First-principles data

We ran GGA-PBE on orthorhombic GePt2Si (Pmc2_1, #26) and found that its unit cell volume is 129.2 Å³, its number of formula units Z is 2 and its volume per atom is 16.15 Å³.

We ran r²SCAN on hexagonal Hf3Sn (P6_3/mmc, #194) and found that its unit cell volume is 171.7 Å³ and its number of formula units Z is 2.

When Ba12MoSn4P11 (P1) is calculated with r2SCANh, the unit cell volume is 897.1 Å³, the number of atoms in the cell is 28 and the volume per atom is 32.04 Å³.

We ran r²SCAN on sillimanite (Al2O5Si) and found that its unit cell volume is 332.2 Å³, its number of formula units Z is 4 and its volume per atom is 10.38 Å³.

We ran r2SCAN+rVV10 on Cs2GeI4 (Fmm2) and found that its unit cell volume (Z = 4) is 1296 Å³ and its volume per atom is 46.28 Å³.

When rhombohedral HMo2N (R-3m, #166) is calculated with GGA-PBEsol, the unit cell volume (hexagonal axes, Z = 3) is 109.3 Å³.

When monoclinic AlCa2O6Sb (C2/m, #12) is calculated with GGA-PBEsol, the unit cell volume is 221.2 Å³, the number of atoms in the cell is 20 and the volume per atom is 11.06 Å³.

We ran GFN1-xTB (tight binding) on trigonal ordered WS0.75Se1.25 (P3m1, #156) and found that its unit cell volume is 216.4 Å³ and its number of atoms in the cell is 12.

When tetragonal GeHf2Nb2Si (P4mm, #99) is calculated with GGA-PBEsol, the unit cell volume is 104.7 Å³ and the number of formula units Z is 1.

We ran GGA-PBEsol on orthorhombic ordered Hf0.25Zr0.75O2 (Pmm2, #25) and found that its unit cell volume (12 atoms) is 250.3 Å³ and its volume per atom is 20.86 Å³.

We ran r²SCAN on Cs2PtAs2 (Cmcm) and found that its unit cell volume is 689.4 Å³, its number of formula units Z is 4 and its volume per atom is 34.47 Å³.

When CuAl3P2Se2 (P-4m2) is calculated with r2SCAN+rVV10, the unit cell volume (8 atoms) is 167.1 Å³.

We ran GGA-PBEsol on tetragonal BCaGeN (P4/nmm, #129) and found that its unit cell volume (Z = 2) is 110.2 Å³.

We ran r²SCAN on tetragonal ordered Mg0.2Cd0.8O (I-4, #82) and found that its unit cell volume is 305.4 Å³ and its number of atoms in the cell is 20.

We ran HSE on InGa3Al2P6 (Cm) and found that its unit cell volume is 510.5 Å³, its number of atoms in the cell is 24 and its volume per atom is 21.27 Å³.

When orthorhombic B4Ca2Co2Ir2Rh (Fmmm, #69) is calculated with r²SCAN, the unit cell volume is 562.3 Å³, the number of atoms in the cell is 44 and the volume per atom is 12.78 Å³.